Compound	Space group	Functional	Remark	Result
In4GaAlP6	P3m1	DFT (PBEsol)	-	softest optical mode frequency at q = 0 (negative if unstable) 36.09 cm^-1
SrIr3Ge2	P6/mmm, No. 191	DFT (r2SCAN)	-	Fermi-level DOS projected onto Sr 4d orbitals (per eV per Sr atom) 0.17; Fermi-level DOS projected onto Ir 5d orbitals (per eV per Ir atom) 0.45; Fermi-level DOS projected onto Ge 4s orbitals (per eV per Ge atom) 0.040; Fermi-level DOS projected onto Ge 4p orbitals (per eV per Ge atom) 0.25
CoCuAs	P4/nmm, No. 129	DFT (r2SCAN)	-	total magnetic moment per atom 0.19 μB/atom
Sc3Co2In	P4/mmm, No. 123	DFT (r2SCAN)	-	worst-axis resistivity scaling figure of merit ρ0 × λ 40.9 ×10⁻¹⁶ Ω m²; transport spin polarization 74 %
Sn3As3P	I2_13, No. 199	hybrid DFT (HSE06)	-	computed minimum direct band gap 1.30 eV
Nb3Au2 on AlAs(110)	-	r2SCAN with HSE06 band edges	this method failed its lab check	barrier height ΦBn 1.00 eV; barrier height ΦBp 0.99 eV
Y3ScIr4	P4/mmm, No. 123	DFT (r2SCAN)	-	interband part of Im ε(ω) at a photon energy of 3 eV 7.2; interband part of Im ε(ω) at a photon energy of 5 eV 13
La2AmO5	C2/c, No. 15	hybrid DFT (HSE06)	-	computed minimum direct band gap 2.66 eV